DFT results

| formula | space group | theory | remark | result |
|---|---|---|---|---|
| β-RuP4 | P-1 | HSE06+SOC | - | undoped Seebeck coefficient with scattering by density of states (900 K) -359 μV/K |
| SrGa2Te4 | Cccm, No. 66 | HSE06+SOC | - | undoped Seebeck coefficient with scattering by density of states (600 K) -686 μV/K; undoped Seebeck coefficient with scattering by density of states (900 K) -488 μV/K |
| ZnIn2GeN4 | I-42m, No. 121 | r2SCAN+SOC | The undoped crystal's own electrons and holes change the coefficient by 10 μV/K or more up to 10¹⁹ per cm³ at 900 K, and the second set's often at heavier doping and lower temperature too. Those values hang on the gap, and on giving electrons and holes the same relaxation time. r2SCAN usually makes a gap too narrow. HSE06 gives these bands a gap of 1.54 eV | undoped Seebeck coefficient with scattering by density of states (600 K) -581 μV/K; undoped Seebeck coefficient with scattering by density of states (900 K) -356 μV/K |
| Ag2CuPO4 | P1, No. 1 | HSE06+SOC | - | undoped Seebeck coefficient with scattering by density of states (900 K) -918 μV/K |
| AgIn2AsTe2 | I-4m2 | r2SCAN+SOC | The undoped crystal's own electrons and holes change the coefficient by 10 μV/K or more up to 10¹⁹ per cm³ at 300 K, up to 10¹⁹ at 600 K and up to 10²⁰ at 900 K, and the second set's often at heavier doping and lower temperature too. Those values, of which some even have their sign reversed, hang on the gap, and on giving electrons and holes the same relaxation time. r2SCAN usually makes a gap too narrow. HSE06 gives these bands a gap of 0.34 eV | undoped Seebeck coefficient with scattering by density of states (600 K) -46 μV/K; undoped Seebeck coefficient with scattering by density of states (900 K) -37 μV/K |
| Ba2NBr | R-3m, No. 166 | r2SCAN+SOC | The undoped crystal's own electrons and holes change the coefficient by 10 μV/K or more up to 10¹⁸ per cm³ at 900 K, and the second set's often at heavier doping and lower temperature too. Those values hang on the gap, and on giving electrons and holes the same relaxation time. r2SCAN usually makes a gap too narrow. HSE06 gives these bands a gap of 1.90 eV | undoped Seebeck coefficient with scattering by density of states (900 K) -724 μV/K |
| ordered W0.875Mo0.125Se2 | P-6m2, No. 187 | r2SCAN+SOC | The undoped crystal's own electrons and holes change the coefficient by 10 μV/K or more up to 10¹⁸ per cm³ at 900 K, and the second set's often at heavier doping and lower temperature too. Those values hang on the gap, and on giving electrons and holes the same relaxation time. r2SCAN usually makes a gap too narrow. HSE06 gives these bands a gap of 1.40 eV | undoped Seebeck coefficient with scattering by density of states (600 K) 374 μV/K; undoped Seebeck coefficient with scattering by density of states (900 K) 258 μV/K |
| C2H6Ag2N12 | C2/c, No. 15 | r2SCAN+SOC | The undoped crystal's own electrons and holes change the coefficient by 10 μV/K or more up to 10¹⁸ per cm³ at 600 K and up to 10¹⁹ at 900 K, and the second set's often at heavier doping and lower temperature too. Those values hang on the gap, and on giving electrons and holes the same relaxation time. r2SCAN usually makes a gap too narrow. HSE06 gives these bands a gap of 1.70 eV | undoped Seebeck coefficient with scattering by density of states (600 K) 666 μV/K; undoped Seebeck coefficient with scattering by density of states (900 K) 460 μV/K |
| InSiTe3 | C2/m, No. 12 | r2SCAN+SOC | The undoped crystal's own electrons and holes change the coefficient by 10 μV/K or more up to 10¹⁸ per cm³ at 600 K and up to 10¹⁹ at 900 K, and the second set's often at heavier doping and lower temperature too. Those values, of which some even have their sign reversed, hang on the gap, and on giving electrons and holes the same relaxation time. r2SCAN usually makes a gap too narrow. HSE06 gives these bands a gap of 0.91 eV | undoped Seebeck coefficient with scattering by density of states (600 K) 120 μV/K; undoped Seebeck coefficient with scattering by density of states (900 K) -36 μV/K |
| Pd3S | Cmcm, No. 63 | r2SCAN+SOC | The undoped crystal's own electrons and holes change the coefficient by 10 μV/K or more up to 10²¹ per cm³ at 300 K, up to 10²¹ at 600 K and up to 10²¹ at 900 K, and the second set's often at heavier doping and lower temperature too. Those values, of which some even have their sign reversed, hang on the overlap, and on giving electrons and holes the same relaxation time. r2SCAN can close a real gap. HSE06 gives these bands no gap | undoped Seebeck coefficient with scattering by density of states (300 K) -10 μV/K; undoped Seebeck coefficient with scattering by density of states (600 K) -7 μV/K; undoped Seebeck coefficient with scattering by density of states (900 K) -10 μV/K |
| Cu2ZnSiTe2Se2 | C2, No. 5 | r2SCAN+SOC | The undoped crystal's own electrons and holes change the coefficient by 10 μV/K or more up to 10¹⁸ per cm³ at 600 K and up to 10¹⁹ at 900 K, and the second set's often at heavier doping and lower temperature too. Those values, of which some even have their sign reversed, hang on the gap, and on giving electrons and holes the same relaxation time. r2SCAN usually makes a gap too narrow. HSE06 gives these bands a gap of 1.24 eV | undoped Seebeck coefficient with scattering by density of states (600 K) -513 μV/K; undoped Seebeck coefficient with scattering by density of states (900 K) -345 μV/K |
| CsCl-type LiAg | Pm-3m, No. 221 | HSE06+SOC | - | undoped Seebeck coefficient with scattering by density of states (300 K) 0 μV/K; undoped Seebeck coefficient with scattering by density of states (600 K) 1 μV/K; undoped Seebeck coefficient with scattering by density of states (900 K) 2 μV/K |